Computed values

## Fe8Co4Si3Ge (P-43m)
r²SCAN results
remark: another spin order may be lower
net magnetic moment: 21.75 μB per formula unit

## tetragonal NbZr$_{2}$TiO$_{8}$ (P-4m2, no. 115)
r²SCAN results
net magnetic moment: 0.43 μB per formula unit